Formula, Symmetry, Functional, Result
Sr2ZnO2Br2, C2/m, rVV10, volume of the unit cell 313.3 Å³; number of formula units Z 2
FeBiI, Pmn21, PET-OMat-S (machine-learned potential), unit cell volume 147.5 Å³; number of atoms in the cell 6
CoPtSi2, Pmn21, PBE, volume of the conventional unit cell (Z = 2) 108.6 Å³
CsCuHgTe2, I-4m2, r2SCAN, conventional cell volume 325.2 Å³; number of atoms in the cell 10
LiNbI2Cl6, P2/m, r2SCAN+rVV10, unit cell volume 289.4 Å³; number of formula units Z 1
WSSe, P-6m2, GFN1-xTB (tight binding), cell volume (Z = 2) 107.1 Å³; volume per atom 17.85 Å³
HgCd2BeO4, Pmn21, r2SCAN, unit cell volume 214.7 Å³; number of atoms in the cell 16
ScAs3Se6, P21/m, r2SCAN+rVV10, cell volume 495.4 Å³; number of formula units Z 2